Sr3MnSb2O9 [P-3m1] was studied in r2SCAN+U, where its computed bandgap equals 0.0 eV.

CsKB2Br8 [P-3] was studied in DFT-HSE06, where its computed bandgap equals 6.1 eV.

K2SiO3 [Cmce] was studied in DFT-HSE06, where its computed bandgap equals 6.1 eV.

Within DFT-HSE06, Gd3FeAlS7 [P63] is found to have a computed bandgap of 2.4 eV.

Within DFT-HSE06, NaTaOCl4 [C2] is found to have a computed bandgap of 4.0 eV.

Ag2Se [P212121] was studied in DFT-HSE06, where its computed bandgap equals 0.0 eV. As measured, Ag2Se (P212121) has a band gap of 0.15 eV (β, orthorhombic, bulk).

Within DFT-r2SCAN, Ba3Zn3Bi4 [Pnna] is found to have a computed bandgap of 0.0 eV.

Within DFT-HSE06, Nb5WCo4 [P4/mmm] (+0.75% uniaxial strain along [001]) is found to have a computed bandgap of 0.0 eV.